Crystal  Symmetry  Case  Theory  Remark  Result
hexagonal Ta4GaC3  P63/mmc  -  DFT-r2SCAN  -  ρ 13.58 g cm⁻³; energy relative to competing phases -8 meV atom⁻¹; energy of cohesion 7.85 eV/atom; DOS at EF 0.30 per eV per atom
rhombohedral Na8UO6  R-3  calculated at 600 K  r²SCAN+rVV10  -  median group velocity of heat-carrying phonons along the direction of lowest thermal conductivity 2.0 km/s; median relaxation time τ of the heat carriers in the most thermally resistive direction 24 ps
YZrAu2  Amm2  -  DFT-r2SCAN  -  width of the photon-energy range with hyperbolic dispersion 0.00 eV; mean interband ε″ (800–2500 nm) 39
NaMn2Se3  P-3m1  -  DFT-r2SCAN  -  ΔEf -0.99 eV/atom
tetragonal AuCuBi2O2Se2  P-4m2  -  LAK  doubtful  direction-averaged hole mass mh (harmonic mean) 0.570 mₑ
cubic Sr2FeAsO6  Fm-3m  -  DFT-HSE06  -  theoretical Eg^dir 3.28 eV
rhombohedral Sn2HfSiO6  R3  (0001) plane strained biaxially by -1%  G0W0+BSE  doubtful: the k-points may have missed a band edge, or a crossing of bands  binding energy of the lowest zero-momentum exciton 0.501 eV
monoclinic TaPd2Se4  C2/m  -  r²SCAN+rVV10  -  ρ 7.64 g cm⁻³; energy relative to competing phases 81 meV atom⁻¹; energy of cohesion 4.58 eV/atom; DOS at EF 0.07 per eV per atom
hexagonal LuRhSn  P-62m  -  DFT-r2SCAN  -  plasma frequency ωp 3.57 eV; rms Fermi velocity ⟨v_F²⟩^(1/2) 4.27 ×10⁵ m/s; interconnect figure of merit ρλ 18.3 ×10⁻¹⁶ Ω m²; lowest free-carrier plasma energy 3.22 eV; ωp,max 4.17 eV; ρ × λ (best axis) 13.9 ×10⁻¹⁶ Ω m²
LaPdAu  P-62m  -  DFT-r2SCAN  -  occupation n_5d per La atom 2.1; centre of gravity of the occupied La 5d states with respect to the Fermi energy -2.78 eV; occupation n_4f per La atom 0.2; centre of gravity of the occupied La 4f states with respect to the Fermi energy -2.61 eV; occupation n_4d per Pd atom 9.3; centre of gravity of the occupied Pd 4d states with respect to the Fermi energy -3.04 eV
monoclinic Cs2SrCd2Te4  C2/m  calculated at 300 K  r²SCAN+rVV10  -  phonon thermal conductivity 0.85 W m⁻¹ K⁻¹; lattice thermal conductivity without isotope scattering 0.85 W m⁻¹ K⁻¹; lattice thermal conductivity at a grain size of 100 nm 0.67 W m⁻¹ K⁻¹; lattice thermal diffusivity αL 0.81 mm²/s; isochoric heat capacity Cv 1.04 MJ/(m³ K); anharmonic phonon line width in % of frequency (heat-capacity-weighted average) 2.7
AgInGeS4  I-4  (211) surface  DFT-r2SCAN  -  surface energy σ 0.43 J m-2
orthorhombic CsGdMnO3  Cmcm  -  r²SCAN+U  -  first-order pressure coefficient of the electronic gap 141 meV/GPa; theoretical change in band gap per unit volumetric strain -5.18 eV; theoretical slope of the minimum direct gap vs. ln(V/V0) -0.56 eV; volume scaling exponent of the magnetic moment 0.04; bulk modulus B 36.8 GPa
Rb2Cu2HfS4  C222  +3% uniaxial strain along [001], other dimensions held  HSEsol  -  theoretical direct gap Eg,dir 3.493 eV; E_strain 4.903 meV atom⁻¹; applied uniaxial stress (σ > 0 for tension) 2.138 GPa
tetragonal MgIn4Sn5  P4/mmm  -  DFT-r2SCAN  -  shortest Sn–Sn distance 3.06 Å; closest Mg–In contact distance 3.12 Å; shortest In–In distance 3.24 Å
ZnSn2O5  Cmcm  -  DFT-HSE06  -  theoretical Eg^dir 2.97 eV